We ran GGA-PBEsol on trigonal Rh2In2Sn (space group #164) and found that its bulk modulus B is 137 GPa. We ran SevenNet-l3i5 (machine-learned potential) on TiNbMoPt (space group F-43m) (on the lattice of TiNbMoCo) and found that its minimum optical phonon frequency ω_min at the Γ point (imaginary modes negative) is 116.0 cm^-1. We ran HSE06+SOC on electrons in K2Se3 (space group Cmc21) and found that its largest ratio of power factor to scattering time at 300 K is 7.9 ×10¹⁰ W/(m K² s), its largest ratio of power factor to scattering time at 600 K is 20 ×10¹⁰ W/(m K² s) and its largest ratio of power factor to scattering time at 900 K is 30 ×10¹⁰ W/(m K² s). When tetragonal GaSb4P2As3 (space group #119) is calculated with SCAN+rVV10, the enthalpy of formation is 0.23 eV per atom. When Re2P on 4H-SiC(0001) is calculated with r²SCAN, the areal energy density of the interface is 1.73 J m-2. We ran r²SCAN on a (11-23)-oriented surface of rhombohedral CaZn3(CO3)4 (space group #155) (O termination above 2 O and C, from the bulk band edges) and found that its VBM depth below vacuum is 6.74 eV. When tetragonal ZnMoS4 (space group #82) is calculated with AFQMC on cohesion (with the RPA's size correction), the cohesive energy from auxiliary-field quantum Monte Carlo is 3.75 eV per atom and the fraction of the cohesive energy due to electron correlation is 66 %. When rhombohedral MnSc2TiO6 (space group #146) is calculated with r2SCAN+U, the bulk modulus B is 178 GPa. When monoclinic Ba4RhAu (space group #14) is calculated with r²SCAN, the D(E_F) with spin-orbit interaction is 0.39 per eV per atom. We ran r2SCAN+rVV10 shifted to the HSE06 gap on rhombohedral GeAs2Se4 (space group #166) and found that its long-wavelength refractive index is 5.79, its high-frequency dielectric constant ε_∞ is 33.6, its refractive index at 589 nm is 6.17, its long-wavelength refractive-index anisotropy is 0.567, its Δn at 589 nm is 2.682 and its direct absorption edge (α = 1 μm⁻¹) is 0.92 eV. We ran r²SCAN on tetragonal WNi4Pt4 (space group #139) and found that its bare intraband plasma frequency ħω_p is 4.54 eV, its minimum unscreened plasma energy over polarizations is 4.10 eV, its plasmonic quality factor −ε_1/ε_2 at 633 nm is 0.23, its solar absorptance α_s (opaque) is 31 %, its VLT (10 nm film) is 11 % and its spectral width of the indefinite-permittivity range is 0.00 eV. We ran r²SCAN on trigonal Rb2OsF6 (space group #164) and found that its number of electrons in occupied 4p states per Rb atom is 6.0, its VBM-referenced center of mass of the occupied Rb 4p partial DOS is -10.49 eV, its number of electrons in occupied 5d states per Os atom is 5.4, its VBM-referenced center of mass of the occupied Os 5d partial DOS is -4.02 eV, its number of electrons in occupied 2p states per F atom is 5.6 and its VBM-referenced center of mass of the occupied F 2p partial DOS is -5.56 eV. When monoclinic Ca2LaTaO6 (space group #12) is calculated with GGA-PBEsol, the minimum optical phonon frequency ω_min at the Γ point (imaginary modes negative) is -38.71 cm^-1. We ran HISS+SOC on monoclinic Cu2MgSiSe2Te2 (space group #5) and found that its volume per atom is 24.8 Å^3/atom. When beta-Ga2Se3 (space group Cc) is calculated with r²SCAN, the frequency of the most intense Raman mode is 149 cm^-1, the strongest Raman peak area as % of total spectral area is 42, the absolute Raman scattering efficiency of the strongest line is 3200 ×10⁻⁹ per cm per sr, the Raman efficiency (total) is 7700 ×10⁻⁹ per cm per sr and the average ion-clamped dielectric constant is 6.94. In experiments on Ga2Se3 (phase not stated), the electronic permittivity is 8.9. When Pd4Au (space group C2/m) is calculated with EAM (force field), the minimum optical phonon frequency ω_min at the Γ point (imaginary modes negative) is 42.00 cm^-1. When silicon lanthanum barium potassium oxide glass (La/(Si+La+Ba+K) = 0.11, Ba/(Si+La+Ba+K) = 0.08, K/(Si+La+Ba+K) = 0.06) is calculated with r2SCAN+rVV10 (remark: a learned potential made the glass), the vibrational specific heat (harmonic, T = 500 K) is 0.715 kJ/(kg K) and the vibrational specific heat (harmonic, T = 600 K) is 0.756 kJ/(kg K). We ran r2SCAN with HSE06 band edges on an As antisite on the P site (As_P) in monoclinic Zn2Sn2AsP3 (space group #5) (growth environment most conducive to this defect, lattice site 4c (0.25, 0.26, 0.77)) and found that its formation energy (E_F = E_g/2) is 0.03 eV. We ran PET-OMat-S (machine-learned potential) on In5GaAl2Sb8 (space group Cm) (remark: doubtful: it relaxed to a cell whose proportions differ from the given one's by over 8%) and found that its arithmetic mean of the Voigt and Reuss shear moduli is 24.50 GPa, its isotropic Young's modulus in the Voigt–Reuss–Hill (VRH) scheme is 63.22 GPa, its ν_H is 0.290, its polycrystalline longitudinal sound velocity is 3.575 km s⁻¹, its aggregate shear-wave velocity V_S is 1.944 km s⁻¹ and its elastic-constant Debye temperature T_D is 215.8 K. When a (001)-oriented surface of triclinic NaBaAlWO6 (space group #1) is calculated with r²SCAN, the surface energy γ is 0.58 J m-2. When Ti3Sb (space group Pm-3n) is calculated with r²SCAN, the abs. cross section per particle volume (small sphere in water, 400–700 nm) is 18 μm²/μm³ and the abs. cross section per particle volume (small sphere in water, 700–1350 nm) is 4.4 μm²/μm³. We ran HSE06+SOC on orthorhombic BaSrMgP2 (space group #36) and found that its intrinsic σ/τ at 900 K is 8.2e-05 ×10¹⁸ per Ω m s. When W4S3Se5 (space group P3m1) is calculated with DFT-LDA, the volume per atom is 18.6 Å^3/atom. When PtAg6Au8 (space group R-3) is calculated with r²SCAN, the mean interband ε″ (800–2500 nm) is 42.